compound	space group	method	result
CaPb2S3	P-3m1	PBEsol	unit-cell volume 148.7 Å³; number of atoms in the cell 6
SnPtS4	C2/m	HSE06+D3(BJ)	unit cell volume 236.0 Å³; number of atoms in the cell 12; volume per atom 19.67 Å³
AgK2S8O26	P-1	r2SCAN	cell volume V (Z = 1) 550.2 Å³; volume per atom 14.87 Å³
CdHgSTe	R3m	Stillinger-Weber (force field)	unit-cell volume (hexagonal axes) 349.4 Å³; number of atoms in the cell 12